Simulation summary

monoclinic Nb₂S₃ in P2₁/m / r2SCAN / volume of the unit cell (10 atoms): 182.1 Å³
tetragonal MnNb₈ in I4/mmm / PBEsol / volume of the unit cell (18 atoms): 300.3 Å³
orthorhombic Ba₃CaO₄ in Cmmm / PBEsol+D3 / volume of the unit cell: 301.1 Å³ / number of formula units Z: 2
tetragonal Ni₂ReTi₃ in P4/mmm / PBEsol / volume of the unit cell: 82.19 Å³ / number of atoms in the cell: 6
triclinic BiO₅PPb in P1̄ / r2SCAN / volume of the unit cell (Z = 2): 244.3 Å³ / volume per atom: 15.27 Å³
tetragonal La₃PTe₂ in I4/mmm / PBEsol / volume of the unit cell (Z = 2): 367.7 Å³ / volume per atom: 30.64 Å³
rhombohedral CuF₆Rb in R3̄m / HSE06 / volume of the unit cell (hexagonal axes): 386.8 Å³ / number of atoms in the cell: 24 / volume per atom: 16.12 Å³
kesterite Ag₂GeS₄Zn in I4̄ / HSE06 / volume of the unit cell: 348.6 Å³ / number of formula units Z: 2
rhombohedral BaPdSn₂ in R3̄m / GAM / volume of the unit cell (hexagonal axes, Z = 3): 366.3 Å³
Ti2NbWCu2 in P4mm / r2SCAN / volume of the unit cell (Z = 1): 90.00 Å³
orthorhombic CsInTe₂ in Ama2 / PET-OMAD-S (machine-learned potential) / volume of the unit cell (Z = 4): 769.7 Å³
rhombohedral AgAl₂Yb in R3̄m / r2SCAN / volume of the unit cell (hexagonal axes): 701.6 Å³ / number of formula units Z: 9
tetragonal LiO₂Y in P4/nmm / rev-vdW-DF2 / volume of the unit cell: 99.10 Å³ / number of atoms in the cell: 8 / volume per atom: 12.39 Å³
FeO(OH) in Cm / r2SCAN+U / volume of the unit cell (40 atoms): 490.0 Å³ / volume per atom: 12.25 Å³
rock salt SSr / PBEsol / volume of the unit cell (Z = 4): 213.5 Å³ / volume per atom: 26.68 Å³
β-F₂Pb / optB88-vdW / volume of the unit cell: 218.5 Å³ / number of formula units Z: 4
Ti5Se4 in I4/m / PBEsol / volume of the unit cell (Z = 2): 315.3 Å³
orthorhombic O₂Si in Ima2 / MACE-MPA-0+D3(BJ) (machine-learned potential) / volume of the unit cell (24 atoms): 429.7 Å³
orthorhombic Ag₃SnTe₄ in Pmn2₁ / r2SCAN / volume of the unit cell (16 atoms): 522.5 Å³
cubic Hg₆PmZn in Fm3̄m / r2SCAN / volume of the unit cell (Z = 4): 782.7 Å³
Na2LiTiCl6 in P-3m1 / PBEsol / volume of the unit cell: 244.1 Å³ / number of formula units Z: 1
ZnPb3S2Se2 in Pmm2 / HSE06 / volume of the unit cell: 211.3 Å³ / number of atoms in the cell: 8
Sr2Cu3GaGe4 in P-4m2 / r2SCAN / volume of the unit cell: 188.6 Å³ / number of formula units Z: 1 / volume per atom: 18.86 Å³
trigonal AlHf₃₆P₁₇Sn₁₈ in P3̄m1 / r2SCAN / volume of the unit cell: 1480 Å³ / number of formula units Z: 1
hexagonal Al₂Y in P6₃/mmc / HSE06 / volume of the unit cell (Z = 4): 243.8 Å³
orthorhombic Mg₃SeTe₂ in Immm / HSE06 / volume of the unit cell (Z = 2): 290.1 Å³ / volume per atom: 24.18 Å³
orthorhombic BaSbZn in Immm / r2SCAN / volume of the unit cell: 383.6 Å³ / number of formula units Z: 4 / volume per atom: 31.97 Å³
GdSnI8O23Cl in P1 / rev-vdW-DF2 / volume of the unit cell (34 atoms): 564.4 Å³ / volume per atom: 16.60 Å³
rock salt GaP / r2SCAN / volume of the unit cell: 134.1 Å³ / number of formula units Z: 4 / volume per atom: 16.77 Å³
monoclinic Fe₂I₆Pb in C2/m / rVV10 / volume of the unit cell (18 atoms): 648.0 Å³
CsLuTe2 in R-3m / LDA / volume of the unit cell (hexagonal axes, 12 atoms): 420.6 Å³
GeSi3C3Sn in Pmm2 / rVV10 / volume of the unit cell (8 atoms): 125.5 Å³